r2SCAN gives Zr3PdPt2In3 in P-62m a size of the Pd NMR quadrupolar coupling CQ of 97.0 MHz, a highest Pd NQR frequency of 29.1 MHz, an indium electric field gradient (Vzz) of 4.72 ×10²¹ V/m², an EFG asymmetry (In) of 0.61, a size of the In NMR quadrupolar coupling CQ of 88.1 MHz and a highest In NQR frequency of 14.2 MHz.
r2SCAN gives In3FeLa3Ge2 in P-62m, hexagonal a size of the Ge NMR quadrupolar coupling CQ of 54.5 MHz and a highest Ge NQR frequency of 9.09 MHz.
r2SCAN predicts that ZnCuSe2 in R3m, rhombohedral has a size of the Zn NMR quadrupolar coupling CQ of 1.75 MHz and a highest Zn NQR frequency of 0.525 MHz.
r²SCAN+rVV10 predicts that CsSrSbSe4 in P21/m has a size of the Sr NMR quadrupolar coupling CQ of 23.5 MHz, a highest Sr NQR frequency of 3.63 MHz, an antimony electric field gradient (Vzz) of 1.30 ×10²¹ V/m², an EFG asymmetry (Sb) of 0.88, a size of the Sb NMR quadrupolar coupling CQ of 17.0 MHz and a highest Sb NQR frequency of 4.59 MHz.
r2SCAN gives NiRuIr in Ama2 a size of the Ru NMR quadrupolar coupling CQ of 21.8 MHz and a highest Ru NQR frequency of 6.24 MHz.
r²SCAN+rVV10 gives matlockite-type BaBrF in P4/nmm a size of the Br NMR quadrupolar coupling CQ of 12.8 MHz, a highest Br NQR frequency of 6.41 MHz, a fluorine electric field gradient (Vzz) of -0.36 ×10²¹ V/m² and an EFG asymmetry (F) of 0.00.
r2SCAN predicts that Zn3IrNi2Zr3 in P-62m, hexagonal has a size of the Ni NMR quadrupolar coupling CQ of 26.4 MHz, a highest Ni NQR frequency of 13.2 MHz, a zinc electric field gradient (Vzz) of 2.77 ×10²¹ V/m², an EFG asymmetry (Zn) of 0.35, a size of the Zn NMR quadrupolar coupling CQ of 8.18 MHz and a highest Zn NQR frequency of 2.40 MHz.
r²SCAN+U gives NaMoO(PO4) in C2/c a size of the Mo NMR quadrupolar coupling CQ of 9.00 MHz, a highest Mo NQR frequency of 2.57 MHz, a phosphorus electric field gradient (Vzz) of -0.42 ×10²¹ V/m² and an EFG asymmetry (P) of 0.68.
r²SCAN+rVV10 gives Ba2Cu2Te2S in C2/m a size of the Cu NMR quadrupolar coupling CQ of 5.73 MHz, a highest Cu NQR frequency of 3.01 MHz, a tellurium electric field gradient (Vzz) of -17.4 ×10²¹ V/m², an EFG asymmetry (Te) of 0.45, a sulfur electric field gradient (Vzz) of 7.48 ×10²¹ V/m² and an EFG asymmetry (S) of 0.05.
r2SCAN predicts that Fe5VHf2B2 in P4/mbm, tetragonal has a size of the V NMR quadrupolar coupling CQ of 0.712 MHz, a highest V NQR frequency of 0.153 MHz, a boron electric field gradient (Vzz) of -0.05 ×10²¹ V/m², an EFG asymmetry (B) of 0.82, a size of the B NMR quadrupolar coupling CQ of 0.044 MHz and a highest B NQR frequency of 0.025 MHz.
r²SCAN+rVV10 predicts that KV3Sb5 in P6/mmm has a size of the V NMR quadrupolar coupling CQ of 7.83 MHz and a highest V NQR frequency of 1.62 MHz.
r2SCAN gives Mg8ZnAl2 in Immm a size of the Al NMR quadrupolar coupling CQ of 1.68 MHz and a highest Al NQR frequency of 0.462 MHz.
r2SCAN gives ZnPt5Ni2 in Pbam, orthorhombic a size of the Zn NMR quadrupolar coupling CQ of 8.22 MHz and a highest Zn NQR frequency of 2.41 MHz.
r²SCAN+rVV10 predicts that RbKRuCl6 in P312 has a size of the K NMR quadrupolar coupling CQ of 2.45 MHz, a highest K NQR frequency of 1.22 MHz, a ruthenium electric field gradient (Vzz) of 21.6 ×10²¹ V/m², an EFG asymmetry (Ru) of 0.01, a size of the Ru NMR quadrupolar coupling CQ of 240 MHz and a highest Ru NQR frequency of 72.0 MHz.
r2SCAN predicts that MgZr2In in I4/mmm has a size of the Zr NMR quadrupolar coupling CQ of 18.3 MHz, a highest Zr NQR frequency of 5.48 MHz, an indium electric field gradient (Vzz) of -5.32 ×10²¹ V/m², an EFG asymmetry (In) of 0.05, a size of the In NMR quadrupolar coupling CQ of 99.3 MHz and a highest In NQR frequency of 16.5 MHz.
r2SCAN gives CuNaO in I4/mmm, tetragonal a size of the Cu NMR quadrupolar coupling CQ of 46.5 MHz, a highest Cu NQR frequency of 23.3 MHz, an oxygen electric field gradient (Vzz) of -5.50 ×10²¹ V/m², an EFG asymmetry (O) of 0.18, a size of the O NMR quadrupolar coupling CQ of 3.41 MHz and a highest O NQR frequency of 1.02 MHz.
r2SCAN predicts that Zn2Mg2SrSi2 in R-3m, rhombohedral has a size of the Mg NMR quadrupolar coupling CQ of 0.940 MHz, a highest Mg NQR frequency of 0.282 MHz, a zinc electric field gradient (Vzz) of 3.83 ×10²¹ V/m², an EFG asymmetry (Zn) of 0.00, a size of the Zn NMR quadrupolar coupling CQ of 11.3 MHz and a highest Zn NQR frequency of 3.39 MHz.
r2SCAN gives Co14NiPd in Amm2 a size of the Pd NMR quadrupolar coupling CQ of 22.9 MHz and a highest Pd NQR frequency of 6.80 MHz.
r2SCAN predicts that Eu2H3I in P-3m1, trigonal has a size of the I NMR quadrupolar coupling CQ of 196 MHz and a highest I NQR frequency of 58.7 MHz.
r²SCAN+rVV10 predicts that SrIrGe in P4/nmm has a size of the Ge NMR quadrupolar coupling CQ of 2.64 MHz and a highest Ge NQR frequency of 0.440 MHz.
r²SCAN+rVV10 predicts that MgYKCl6 in P-31c, trigonal has a size of the Cl NMR quadrupolar coupling CQ of 8.54 MHz and a highest Cl NQR frequency of 4.39 MHz.
r²SCAN+rVV10 predicts that ordered Rb0.5K0.5ZnAs0.5P0.5 in P3m1, trigonal has a size of the K NMR quadrupolar coupling CQ of 2.26 MHz, a highest K NQR frequency of 1.13 MHz, an arsenic electric field gradient (Vzz) of -3.39 ×10²¹ V/m², an EFG asymmetry (As) of 0.00, a size of the As NMR quadrupolar coupling CQ of 25.5 MHz and a highest As NQR frequency of 12.7 MHz.
r²SCAN+rVV10 gives NpSc2Na2Se6 in C2/m, monoclinic a size of the Sc NMR quadrupolar coupling CQ of 1.31 MHz and a highest Sc NQR frequency of 0.278 MHz.
r2SCAN gives In2PdTi in P4/mmm, tetragonal a size of the Pd NMR quadrupolar coupling CQ of 51.5 MHz, a highest Pd NQR frequency of 15.4 MHz, an indium electric field gradient (Vzz) of -4.90 ×10²¹ V/m², an EFG asymmetry (In) of 0.00, a size of the In NMR quadrupolar coupling CQ of 91.5 MHz and a highest In NQR frequency of 15.2 MHz.